Si₂SbH₇ (#31)
functional: r2SCAN+D4
magnetic moment: 0.00 μB per atom

ThCoI₄Br₂ (#5)
functional: r2SCAN+U
remark: the magnetic order is undecided
largest atomic moment: 2.66 μB
magnetisation: 0.00 T
lead of parallel spins over the best other order: 0.0 meV per magnetic atom

CaC₂ (#139)
functional: PBEsol
lattice constant a: 3.825 Å
lattice constant c: 6.346 Å
density: 2.293 g/cm³
mean distance to the nearest neighbour: 1.688 Å
shortest distance from C to its first shell of neighbours: 1.262 Å
longest distance from C to its first shell of neighbours: 1.262 Å
observed: a = 3.87, c = 6.37 Å (C11 tetragonal), density 2.2 g/cm³ (298 K)

MoWTa (#107)
functional: PBEsol
resistivity from phonons at 300 K (in the basal plane): 3.407 μΩ cm
resistivity from phonons at 300 K (along c): 4.193 μΩ cm
electron-phonon coupling constant λ: 0.168
electrons' mean free path at 300 K: 27.12 nm

Al₆Ni₅Mo (#123)
functional: r²SCAN
volume: 12.3 Å³ per atom

BaI₄ (#63)
functional: HSE06
calculated band gap: 2.13 eV

TiPBr (#156), freestanding sheet, thickness of 5 layers
functional: rVV10
cleavage energy: 0.47 J/m²

Lu₂CaO₄ (#227)
functional: PBEsol
density: 7.31 g/cm³
observed: Lu2CaO4 (CaFe2O4 type, Pnma): density 8.09 g/cm³ (single crystal, X-ray diffraction)

NaLi2NbO4 (P21/m)
functional: r²SCAN
bulk modulus: 49 GPa

ZrNbO3(PO4) (P-3)
functional: r²SCAN
electronic permittivity: 2.91
lowest optical vibration: 40 cm⁻¹
highest vibration at Γ, with the longitudinal shift: 1161 cm⁻¹
largest principal refractive index: 1.72
largest principal Born charge of Zr: 6.81 e

K2Sb (R-3m), temperature: 300
functional: Boltzmann equation in PET-MAD, on a structure that the potential relaxed and DFT didn't
share of the lattice thermal conductivity that is tunnelling between modes at 300 K by the Boltzmann equation in a learned potential: 19 %
share of the heat-carrying phonons' scattering that is by four-phonon collisions at 300 K by the Boltzmann equation in a learned potential: 18 %
free path beyond which half of the heat is carried at 300 K by the Boltzmann equation in a learned potential: 6.0 nm

CdY₃N (#221)
functional: r²SCAN
density: 5.82 g/cm³
cohesive energy: 4.64 eV/atom
states at Fermi level: 0.35 per eV per atom

yuanjiangite (SnAu), under biaxial strain of +0.8% in the (11-20) plane
functional: PET-MAD-S 1.6 (machine-learned potential)
energy relative to the unstrained cell: 1.064 meV/atom
mean in-plane stress, positive in tension: 0.833 GPa

Zn₃SeS₂ (#160)
functional: r²SCAN
formation energy: -0.93 eV per atom

Sn₂KTe₃ (#164)
functional: r²SCAN
density: 5.34 g/cm³
energy above competing phases: 30 meV/atom
cohesive energy: 2.89 eV/atom
states at Fermi level: 0.65 per eV per atom

Ir₂NbB₂ (#9)
functional: r²SCAN
formation energy: -0.54 eV per atom